Q: What does r2SCAN meta-GGA give for Ga<sub>5</sub>AlP<sub>4</sub>Bi<sub>2</sub> in Pmm2, #25?
A: The lowest zone-center optical phonon frequency (negative if imaginary) is 36.47 cm⁻¹, the direction-averaged lattice contribution to the thermal conductivity at room temperature is 11.37 W/(m·K) and the orientation-averaged phonon thermal conductivity at room temperature for isotopically pure material is 11.47 W/(m·K).

Q: What does revM06 give for Cd<sub>4</sub>PbS<sub>5</sub> in R3m, #160?
A: The calculated E<sub>g</sub> is 3.4 eV.

Task: estimate the r2SCAN+U and HSE06 result for MgCoGe<sub>2</sub>O<sub>6</sub> in P-1, #2.
Answer: strongest infrared line wavenumber 741 cm⁻¹, intensity of the strongest infrared line 936 km/mol, ΣI_IR 5799 km/mol and max. polar LO freq. 890 cm⁻¹

Q: What does r2SCAN+rVV10 give for C<sub>17</sub>H<sub>17</sub>ClN<sub>2</sub>O in P-1, #2?
A: The NN H–N separation is 1.02 Å, the NN C–H separation is 1.08 Å, the NN C–O separation is 1.24 Å, the NN C–N separation is 1.35 Å, the smallest carbon–carbon separation d<sub>min</sub> is 1.38 Å and the NN C–Cl separation is 1.74 Å.

Task: estimate the HSE06 hybrid DFT result for BaSrCa<sub>2</sub>Te<sub>4</sub> in P2/m, #10.
Answer: calculated E<sub>g</sub> 2.2 eV

Task: estimate the r2SCAN with HSE06 band edges result for the point defect H<sub>i</sub> in RhGeTe in Pbca, #61 (at the chemical potential limit most favorable to the defect).
Answer: formation energy with the Fermi level at midgap 1.17 eV

Task: estimate the r2SCAN+rVV10 result for the 237Np Mössbauer spectrum of Sr<sub>2</sub>NpS<sub>4</sub> in Pbam, #55.
Answer: Np Mössbauer shift δ (w.r.t. NpAl<sub>2</sub>) -4 mm/s

Task: estimate the r2SCAN+rVV10 result for zinc-blende AlSb (110) covered by monoclinic Cu<sub>2</sub>GeS<sub>3</sub> (010).
Answer: separation work 0.92 J m⁻², shortest distance across the interface 2.25 Å and interface dipole 0.76 eV

Q: What does r2SCAN+rVV10 give for Im-3m Ta(111) on Fm-3m Rh(111)?
A: The separation work is 5.40 J m⁻², the shortest distance across the interface is 2.45 Å and the V<sub>CPD</sub> is -1.29 eV.

Q: What does DFT (PBEsol) give for Hf<sub>2</sub>NiAu in P4mm, #99?
A: The lowest zone-center optical phonon frequency (negative if imaginary) is 97.06 cm⁻¹, the e-ph resistivity at room temperature (I ∥ ab) is 18.09 μΩ·cm, the phonon resistivity ρ<sub>ph</sub> parallel to c at room temperature is 19.87 μΩ·cm, the EPC constant λ is 0.281 and the electronic mean free path ℓ at room temperature is 7.429 nm.

Q: What does vdW-DF-cx give for BN in P-6m2?
A: The lowest zone-center optical phonon frequency (negative if imaginary) is 65.95 cm⁻¹.

Q: What does r2SCAN shifted to the HSE06 gap give for lanthanum tungsten nitride (LaWN<sub>3</sub>) in R3m, #160?
A: The index of refraction at 589 nm for light polarized perpendicular to the c-axis is 3.75 and the n (E ∥ c, λ = 589 nm) is 3.29.

Q: What does r2SCAN meta-GGA give for Mn2Co3Ge in Cmmm?
A: The Bader volume averaged over Mn sites is 10.4 Å³, the Bader volume averaged over Co sites is 11.9 Å³ and the Bader volume averaged over Ge sites is 13.1 Å³.

Task: estimate the r2SCAN meta-GGA result for V<sub>2</sub>Ru<sub>3</sub>Si in Cmmm, #65.
Answer: ρλ along the worst axis 29.1 ×10⁻¹⁶ Ω m² and spin polarisation of the current 30 %

Task: estimate the r2SCAN meta-GGA result for the gold–hafnium anti-site defect pair in Hf<sub>2</sub>Au in I4/mmm, #139 (charge: 0).
Answer: total energy change on exchanging the positions of two nearby atoms 2.91 eV

Q: What does r2SCAN+U give for CrGeIrO6 in P42nm?
A: The magnetic moment at the Cr site is 2.25 Bohr magnetons and the magnetic moment at the Ir site is -0.69 Bohr magnetons.

Task: estimate the r2SCAN+rVV10 result for a (0001) slab of Bi<sub>6</sub>MnSe<sub>10</sub> in R-3m, #166 (terminated by Se over Bi, Se, Bi, Se, Se, Bi and Se).
Answer: E<sub>cleav</sub> 19.2 meV Å⁻² and directionally averaged tensile surface stress 0.2 N/m

Q: What does r2SCAN meta-GGA give for ThSiH in Cmcm?
A: The ħω_p is 4.99 eV, the rms Fermi velocity ⟨v_F²⟩^(1/2) is 6.24 ×10⁵ m/s, the ρ<sub>0λ</sub> product is 13.0 ×10⁻¹⁶ Ω m², the smallest intraband plasma frequency is 4.13 eV, the largest intraband plasma frequency is 6.35 eV and the resistivity × MFP along the best axis is 8.19 ×10⁻¹⁶ Ω m².

Task: estimate the r2SCAN meta-GGA result for Ta<sub>5</sub>Ga<sub>2</sub>Ge in I4/mcm, #140.
Answer: C<sub>abs</sub>/V of a small sphere in water (400–700 nm) 11 μm²/μm³ and C<sub>abs</sub>/V of a small sphere in water (700–1350 nm) 4.8 μm²/μm³

Q: What does r2SCAN meta-GGA give for FeAl<sub>2</sub>Se<sub>3</sub>S in P1, #1?
A: The volume per atom is 24 Å3/atom.

Task: estimate the r2SCAN meta-GGA result for CsRb<sub>2</sub>OsO<sub>4</sub> in I-4m2, #119.
Answer: mean net atomic charge of Cs from Bader analysis 0.85 e, mean net atomic charge of Rb from Bader analysis 0.86 e, mean net atomic charge of Os from Bader analysis 1.84 e and mean net atomic charge of O from Bader analysis -1.10 e

Q: What does r2SCAN meta-GGA give for LiNO3 in No. 167?
A: The magnitude of C<sub>Q</sub>(N) is 0.209 MHz, the highest-frequency N NQR line is 0.157 MHz, the principal EFG component V<sub>zz</sub> at the O site is 21.7 ×10²¹ V/m², the EFG asymmetry (O) is 0.84, the magnitude of C<sub>Q</sub>(O) is 13.4 MHz and the highest-frequency O NQR line is 3.64 MHz.

Task: estimate the r2SCAN+SOC result for V<sub>6</sub>B<sub>3</sub>C in Amm2, #38 (at the lattice parameters of Mo<sub>6</sub>B<sub>3</sub>C).
Answer: DOS within ~0.2 eV of E<sub>F</sub> 0.352 states/eV per atom

Task: estimate the r2SCAN meta-GGA result for the neutral point defect Vac<sub>Fe</sub> in L12 Fe<sub>3</sub>Pt in Pm-3m, #221 (Fe-rich).
Answer: unrelaxed defect formation energy 1.53 eV